Simulation summary

| Compound | Space group | Case | Functional | Result |
|---|---|---|---|---|
| CrBeDy3S7 | P6_3 | at T = 300 K | r2SCAN | median speed (heat carriers along the best direction) 2.0 km/s; median lifetime (heat carriers along the best direction) 12 ps |
| gillespite-type CrCaSi4O10 | - | at T = 300 K | r²SCAN+U | median speed (heat carriers along the best direction) 2.2 km/s |
| BiSrO2Br | Cmcm | at T = 600 K | r2SCAN | median speed (heat carriers along the worst direction) 1.3 km/s; median lifetime (heat carriers along the worst direction) 9.5 ps |
| CaW2O6 | C2/m | at 600 K | r²SCAN+U | median speed (heat carriers along the worst direction) 1.5 km/s; median lifetime (heat carriers along the worst direction) 5.9 ps |